At the r²SCAN level, AgAu₂O₄ [I4₁/a, No. 88] shows a phonon band centre of 325 cm^-1, a Debye temperature θD from the average phonon frequency of 624 K, a maximum phonon gap of 68 cm^-1, a vibrational energy at 0 K of 60.4 meV atom⁻¹ and an isochoric specific heat capacity (298 K) of 0.243 J/(g K).